DFT-r2SCAN run on tetragonal germanium phosphide finished: absorption cross section per unit volume of a small sphere in water from 400 to 700 nm = 8.6 μm²/μm³, absorption cross section per unit volume of a small sphere in water from 700 to 1350 nm = 3.0 μm²/μm³
DFT-r2SCAN run on Sc7Zr2 (space group P-31m) finished: absorption cross section per unit volume of a small sphere in water from 400 to 700 nm = 20 μm²/μm³, absorption cross section per unit volume of a small sphere in water from 700 to 1350 nm = 6.0 μm²/μm³